monoclinic HfO$_{2}$ (P2$_{1}$/c, #14), silicon–calcium defect pair (Si$_{\mathrm{Hf}}$–Ca$_{\mathrm{Hf}}$) by r²SCAN (remark: the host may rearrange around Ca_Hf–Si_Hf(0)) → metastable transition level above valence band (0/-1) 0.79 eV
monoclinic ZrO$_{2}$, nitrogen–aluminum defect pair (N$_{\mathrm{O}}$–Al$_{\mathrm{Zr}}$) by r²SCAN → metastable transition level above valence band (+2/+1) 1.81 eV, metastable transition level above valence band (-1/-2) 1.56 eV